Simulation summary

Ru-Co compound RuCo2 (#12) by DFT-LDA (remark: another spin order may be lower) -> net magnetic moment 2.46 μB per formula unit
Mn-Sn compound MnSn (#12) by AM05 (remark: another spin order may be lower) -> total moment μ_tot 2.99 μB per formula unit
Mg-Hf-Pd compound MgHf2Pd2 (#127) by GGA-PBE -> total magnetic moment 0.00 μB per formula unit
TlOF (Fddd) by r²SCAN -> net magnetic moment per f.u. 0.00 μ_B
barium zirconium osmium oxide (Ba3ZrOsO7) (#107) by GGA-PBEsol -> total magnetic moment 0.22 μB per formula unit
Cs2Li2Ba2MgF10 (#139) by r²SCAN+rVV10 -> total spin moment 0.00 μB/formula unit
Heusler Ni2TiGa (Fm-3m) by revPBE -> total spin moment per formula unit 0.00 μB
RhSeSO8 (#8) by rev-vdW-DF2 (remark: another spin order may be lower) -> net moment 1.00 μB/formula unit